DFT results

BEEF-vdW predicts that In2Te3 [Imm2] has a unit cell volume (10 atoms) of 389.8 Å³.